DFT results

Within r2SCANh, In4AlP4As in Imm2, No. 44 (-1.5% equibiaxial strain in (010)) is found to have a V/N of 24.5 A^3/atom.

Within r2SCAN+rVV10, BaSrPd2As2 in P-3m1, No. 164 is found to have an electric field gradient Vzz at Ba of -7.80 ×10²¹ V/m², an asymmetry parameter η of the Ba EFG tensor of 0.00, a magnitude of the Ba quadrupole coupling constant of 44.5 MHz, a max. NQR freq. (Ba) of 22.3 MHz, an electric field gradient Vzz at Sr of -2.02 ×10²¹ V/m² and an asymmetry parameter η of the Sr EFG tensor of 0.00.

Within r2SCAN, C14 Laves phase Li2Ca is found to have an elastic stiffness constant C11 of 26.5 GPa, an elastic stiffness constant C12 of 11.6 GPa, an elastic stiffness constant C13 of 9.3 GPa, an elastic stiffness constant C33 of 27.9 GPa and an elastic stiffness constant C44 of 8.5 GPa.

Within r2SCAN, V_{Pr} (q = 0) in PrRuSnH2 in P63/mmc, No. 194 (remark: 4f moments left out) is found to have a net moment change per monovacancy (ΔM_vac) of 0.00 μB.

PdAgAu6 in Amm2, No. 38 was studied in r2SCAN, where its bare conduction-electron plasma energy Ep equals 7.18 eV, its lowest-energy plasmon equals 22.57 eV, its −ε1/ε2 at 633 nm equals 0.89, its αs (opaque sample) equals 28 %, its visible transmittance T_vis at a film thickness of 10 nm equals 37 % and its width of the hyperbolic frequency range equals 0.00 eV.

Within r2SCAN+rVV10, Ag2In2Te3Se in C2 (at 300 K) is found to have an a-axis lattice thermal conductivity of 1.1 W/m-K, a lattice thermal conductivity κl in the b direction of 1.0 W/m-K and a c-axis lattice thermal conductivity of 1.1 W/m-K.

Within MACE-MPA-0 (machine-learned potential), SrZnOTe in P63mc, No. 186 (-0.75% equibiaxial strain in (10-10)) is found to have an energy difference ΔE with respect to the unstrained lattice of 0.653 meV/atom and a mean in-plane stress (negative in compression) of -0.591 GPa.

SmPdSb2 in P4/nmm, No. 129 was studied in r2SCAN, where its first-neighbor distance r(Pd–Sb) equals 2.69 Å, its Sb–Sb nearest-neighbor distance equals 3.15 Å and its first-neighbor distance r(Sm–Sb) equals 3.28 Å.